{"compound": "Zr3Ti4", "space_group": "P6_3/m", "method": "DFT (r2SCAN)", "ε″ (interband, 3 eV)": 16, "ε″ (interband, 5 eV)": 7.5}
{"compound": "V4Pd", "space_group": "I4/m", "method": "r2SCAN+rVV10", "shear elastic modulus [GPa]": 73, "modulus of elasticity [GPa]": 197}
{"compound": "InGa3S4Te2", "space_group": "Cm", "method": "optPBE-vdW", "remark": "doubtful", "direction-averaged hole mass m_h (harmonic mean) [mₑ]": 1.078}
{"compound": "CaLaNi4Ge2", "space_group": "P-6m2", "system": "neutral Ca-on-La antisite, 32-atom cell", "method": "DFT (PBEsol)", "DOS within ~0.4 eV of E_F [states/eV per atom]": 0.613}